First-principles data

formula, symmetry, functional, result
Cu₂BaBSe₄, "I4̄2m, tetragonal", DFT-r2SCAN, E above hull 70 meV/atom; atomization energy per atom 3.98 eV/atom; DOS at EF 0.60 per eV per atom; Sommerfeld parameter γ from the bare DOS at EF 11.36 mJ/(mol K²); density 5.68 g/cc
LiBC, P63/mmc, DFT-r2SCAN, ρ(300 K) 2.13 g/cc; B_static 129 GPa; bulk modulus at 0 K 124 GPa; bulk modulus at room temperature 122 GPa; constant-pressure heat capacity at room temperature 40.2 J/(mol K); specific heat c at room temperature 1.35 kJ/(kg K)
Al₃Te₃I, "Pnma, orthorhombic", r2SCAN+rVV10, S_vib(50 K) 51.1 J/(mol K); S_vib(100 K) 112.7 J/(mol K); S_vib(200 K) 203.7 J/(mol K); S_vib(298 K) 265.3 J/(mol K); S_vib(600 K) 382.2 J/(mol K); S_vib(1000 K) 470.4 J/(mol K)
TiBiCaO₅, "P2₁/c, monoclinic", DFT-r2SCAN, E above hull 137 meV/atom; atomization energy per atom 5.34 eV/atom; DOS at EF 0.15 per eV per atom; Sommerfeld parameter γ from the bare DOS at EF 2.88 mJ/(mol K²); density 4.91 g/cc; heat of formation with spin-orbit effects included -2.369 eV/atom